Computed values

Q: What does r²SCAN+rVV10 give for C16H15ClN4O2 (space group P-1)?
A: The closest C–H contact distance is 1.08 Å, the closest C–O contact distance is 1.22 Å, the closest C–N contact distance is 1.34 Å, the minimum C–C interatomic distance is 1.35 Å and the closest C–Cl contact distance is 1.74 Å.

Task: estimate the r²SCAN+rVV10 result for orthorhombic Bi3GaBa (space group No. 31).
Answer: closest Ga–Bi contact distance 2.79 Å and closest Ba–Bi contact distance 3.49 Å

Task: estimate the r²SCAN+U result for RbKPuBr6 (space group Cc).
Answer: closest Pu–Br contact distance 2.76 Å, closest K–Br contact distance 3.39 Å and closest Rb–Br contact distance 3.46 Å

Q: What does r²SCAN+rVV10 give for SrPu3Br8 (space group R-3m)?
A: The closest Pu–Br contact distance is 3.01 Å and the closest Sr–Br contact distance is 3.04 Å.

Task: estimate the r2SCAN meta-GGA result for hexagonal Pt6BaB2 (space group No. 191).
Answer: closest Pt–B contact distance 2.15 Å and closest Ba–Pt contact distance 3.17 Å

Q: What does r2SCAN meta-GGA give for tetragonal RuLa4 (space group No. 141)?
A: The closest La–Ru contact distance is 2.69 Å.

Q: What does r2SCAN meta-GGA give for orthorhombic AgBaLiS2 (space group No. 67)?
A: The closest Ag–S contact distance is 2.36 Å, the closest Li–S contact distance is 2.54 Å and the closest Ba–S contact distance is 3.21 Å.

Task: estimate the r2SCAN meta-GGA result for tetragonal Co5Fe2SiB2 (space group No. 127).
Answer: closest Co–B contact distance 2.00 Å, closest Co–Si contact distance 2.33 Å and closest Fe–B contact distance 2.38 Å

Task: estimate the r²SCAN+rVV10 result for PtHBr (space group Ama2).
Answer: closest Pt–H contact distance 1.68 Å and closest Pt–Br contact distance 2.50 Å

Q: What does r2SCAN meta-GGA give for orthorhombic IrMo5V6 (space group No. 71)?
A: The closest V–Mo contact distance is 2.62 Å and the closest V–Ir contact distance is 2.65 Å.

Q: What does r²SCAN+rVV10 give for monoclinic C10H8N4O3S (space group No. 4)?
A: The closest H–N contact distance is 1.02 Å, the closest C–H contact distance is 1.08 Å, the closest C–O contact distance is 1.22 Å, the closest C–N contact distance is 1.32 Å, the minimum N–N interatomic distance is 1.36 Å and the minimum C–C interatomic distance is 1.38 Å.

Task: estimate the r2SCAN meta-GGA result for monoclinic Al5Fe6V (space group No. 10).
Answer: closest Fe–Al contact distance 2.44 Å and closest V–Fe contact distance 2.49 Å

Task: estimate the r²SCAN+U+rVV10 result for triclinic C2H14F4N2O2V (space group No. 2).
Answer: closest H–O contact distance 0.98 Å, closest N–H contact distance 1.03 Å, closest H–C contact distance 1.09 Å, closest V–O contact distance 1.61 Å and closest H–F contact distance 1.65 Å

Q: What does r2SCAN meta-GGA give for Ba2Sr3Al9 (space group R-3m)?
A: The minimum Al–Al interatomic distance is 2.71 Å, the closest Sr–Al contact distance is 3.37 Å and the closest Ba–Al contact distance is 3.43 Å.

Task: estimate the r2SCAN meta-GGA result for tetragonal InZnIr2Co2Zr2 (space group No. 115).
Answer: closest Co–Zn contact distance 2.70 Å, closest Zr–Co contact distance 2.70 Å, closest Zr–Ir contact distance 2.71 Å and closest Ir–In contact distance 2.76 Å

Q: What does r2SCAN meta-GGA give for monoclinic RuSbP (space group No. 14)?
A: The closest Ru–P contact distance is 2.29 Å and the closest Sb–P contact distance is 2.63 Å.